compound, space group, system, method, remark, result
monoclinic In5Br3I2, C2/m, -, r²SCAN, -, mean electronic relative permittivity 6.027; long-wavelength refractive index (mean over directions) 2.455
monoclinic CuNbO3, C2/m, "under biaxial strain of +2.4% in the (001) plane, other dimensions fixed", r2SCAN+D3(BJ), doubtful, mean electronic relative permittivity 5.702; long-wavelength refractive index (mean over directions) 2.388
orthorhombic In4S4TeSe, Imm2, +1.5% shear deformation between [010] and [001], r2SCAN+D3(BJ), -, mean electronic relative permittivity 4.967; long-wavelength refractive index (mean over directions) 2.229
rhombohedral NaF3, R-3m, -, GGA-PBEsol, -, mean electronic relative permittivity 2.721; long-wavelength refractive index (mean over directions) 1.650; birefringence (extraordinary less ordinary index) 0.752